First-principles data

We ran DFT (r2SCAN) on TmNiGa4 (No. 63) and found that its permittivity at 633 nm (ε1) is -3.2 and its permittivity at 633 nm (ε2) is 29.